Simulation summary

Task: estimate the DFT-r2SCAN result for La5Sn3Br (space group P63/mcm).
Answer: hull distance 0.0 meV atom⁻¹, cohesive energy per atom 4.56 eV atom⁻¹, DOS(EF) 0.41 per eV per atom, bare electronic specific heat coefficient γ 8.82 mJ/(mol K²), density 6.53 g/cm^3 and formation energy per atom including spin-orbit coupling -1.147 eV atom⁻¹